First-principles data

r2SCAN meta-GGA gives the Cd-Tl-In compound CdTl₂In in No. 225 a magnetic moment of 0.00 μB per atom. r2SCAN meta-GGA predicts that the Pb-Bi compound Pb₃Bi in No. 221 has a magnetic moment of 0.00 μB per atom. r²SCAN+rVV10 predicts that (H₃O)KSO₄ in No. 33 has a magnetic moment of 0.00 μB per atom. r²SCAN+rVV10 gives the strontium thorium phosphide Sr₂ThP₂ in No. 164 a magnetic moment of 0.04 μB per atom. r2SCAN meta-GGA gives the strontium platinum phosphide SrPtP in No. 187 a magnetic moment of 0.00 μB per atom. r²SCAN+rVV10 predicts that ScB₃C₃ in No. 182 has a magnetic moment of 0.00 μB per atom. r²SCAN+rVV10 predicts that Ag₂PbGeSe₄ in No. 23 has a magnetic moment of 0.00 μB per atom. r²SCAN+rVV10 gives the bismuth nickel oxide BiNi₃O₆ in No. 12 a magnetic moment of 0.30 μB per atom. GGA-PBEsol gives the Sc-Ru-Pd compound Sc₂RuPd in No. 225 a magnetic moment of 0.00 μB per atom. r²SCAN+rVV10 gives ordered Rb₀.₅Na₀.₅NiF₃ in No. 38 a magnetic moment of 0.00 μB per atom. r²SCAN+rVV10 predicts that LiY3SiSe6S in P63 has a magnetic moment of 0.00 μB per atom. r2SCAN meta-GGA predicts that the lithium cerium nitride Li₂CeN₂ in No. 164 has a magnetic moment of 0.00 μB per atom.